DFT results

Crystal	Space group	Method	Band gap with spin-orbit coupling in HSE06 [eV]	Spin splitting at the valence edge in HSE06 [meV]	Linear coefficient of the valence edge's spin splitting in HSE06 [eV Å]	Share of Rashba's pattern in the valence edge's spins in HSE06 [%]	Spin splitting at the conduction edge in HSE06 [meV]	Linear coefficient of the conduction edge's spin splitting in HSE06 [eV Å]
PbYBiZrO6	P4bm	HSE06 with spin-orbit coupling	2.33	0.000	0.00	0.00	97	0.64
Zn$_{16}$Ga$_{8}$AsO$_{16}$N$_{7}$	Pm	HSE06 with spin-orbit coupling	1.72	0.000	0.04	0.00	0.000	0.00